Computed values

We ran GGA-PBEsol on PNi2GaO6 (R3) and found that its volume of the unit cell (hexagonal axes, 30 atoms) is 267.5 Å³. We ran SevenNet-0 (machine-learned potential) on AlGa3In2Sb6 (P3m1) and found that its volume of the unit cell (12 atoms) is 386.0 Å³. We ran DFT-LDA on AlCsTe2 (C2/c) and found that its volume of the unit cell is 604.6 Å³, its number of atoms in the cell is 16 and its volume per atom is 37.79 Å³. When H6Si2O (P21) is calculated with r2SCAN+D3, the volume of the unit cell (18 atoms) is 206.3 Å³ and the volume per atom is 11.46 Å³. We ran PET-OMat-S (machine-learned potential) on Sc4CoPd2Zn (R-3m) and found that its volume of the unit cell (hexagonal axes, 24 atoms) is 423.8 Å³. When Ca2AuBi (P4/mmm) is calculated with GGA-PBE, the volume of the unit cell (Z = 1) is 110.0 Å³. We ran r²SCAN on AlTi2 (I4/mcm) and found that its volume of the unit cell (12 atoms) is 208.4 Å³. When ScP2 (C2/m) is calculated with r²SCAN, the volume of the unit cell is 228.5 Å³ and the number of formula units Z is 4. When GaLiGeO4 (P4122) is calculated with HSE, the volume of the unit cell is 266.6 Å³ and the number of formula units Z is 4. We ran MACE-MPA-0 (machine-learned potential) on TiZr2MoN4 (Cmmm) and found that its volume of the unit cell (16 atoms) is 179.6 Å³ and its volume per atom is 11.23 Å³. When AuCoZr4 (I422) is calculated with GGA-PBE, the volume of the unit cell (Z = 2) is 237.6 Å³. We ran r2SCAN+rVV10 on Mo2Te3S (Cm) and found that its volume of the unit cell is 585.5 Å³, its number of formula units Z is 4 and its volume per atom is 24.39 Å³. We ran DFT-LDA on HfZn2Al (P4/mmm) and found that its volume of the unit cell (4 atoms) is 61.61 Å³. We ran r²SCAN on RuY3Ca (C2/m) and found that its volume of the unit cell (20 atoms) is 607.2 Å³. When orthorhombic BeSiN2 (Pna21) is calculated with r2SCAN+rVV10, the volume of the unit cell is 133.0 Å³ and the number of atoms in the cell is 16. When CoTa2 (I4/mcm) is calculated with GGA-PBEsol, the volume of the unit cell is 180.7 Å³ and the number of formula units Z is 4. We ran optPBE-vdW on GaAuBaGe2 (I-4m2) and found that its volume of the unit cell is 238.2 Å³ and its number of formula units Z is 2. When Co13TbEr2C2 (P6/mmm) is calculated with GGA-PBE, the volume of the unit cell is 225.7 Å³, the number of atoms in the cell is 18 and the volume per atom is 12.54 Å³. We ran DFT-LDA on Sn3Ge (C2/m) and found that its volume of the unit cell is 386.2 Å³ and its number of formula units Z is 4. We ran DFT-LDA on GaB2N2As (P3m1) and found that its volume of the unit cell is 61.03 Å³ and its number of atoms in the cell is 6. When ordered LiHf0.5Zr0.5IrGe (P-4m2) is calculated with r²SCAN, the volume of the unit cell is 121.3 Å³ and the number of atoms in the cell is 8. We ran r²SCAN on AuCu2LiF8 (P-1) and found that its volume of the unit cell (12 atoms) is 147.0 Å³. We ran r2SCAN+U on orthorhombic WO2 (Pnma) and found that its volume of the unit cell (36 atoms) is 393.1 Å³. When Ga2O3 (P-3m1) is calculated with PET-OMat-S (machine-learned potential), the volume of the unit cell (5 atoms) is 56.28 Å³ and the volume per atom is 11.26 Å³.